{"formula": "Ti3TcZn2", "sg": "P-3m1, No. 164", "xc": "r2SCAN", "crystallographic density D_x [g/cc]": 6.84, "energy relative to the most stable decomposition products [meV per atom]": 30, "atomisation energy per atom [eV/atom]": 4.24, "N(E_F) [per eV per atom]": 0.72}
{"formula": "ZnAl2SnO6", "sg": "Pna2_1, No. 33", "xc": "r2SCAN+rVV10", "crystallographic density D_x [g/cc]": 5.36, "energy relative to the most stable decomposition products [meV per atom]": 103, "atomisation energy per atom [eV/atom]": 5.52}
{"formula": "melt-quenched amorphous SnO2-Al2O3-SiO2-In2O3 (molar ratio 55.7:19:17.7:7.6)", "xc": "r2SCAN+rVV10", "remark": "a learned potential made the glass", "mass density ρ_m [g/cc]": 5.22}
{"formula": "amorphous Sb16Se50Te34", "xc": "r2SCAN+rVV10", "remark": "a learned potential made the glass", "mass density ρ_m [g/cc]": 5.25}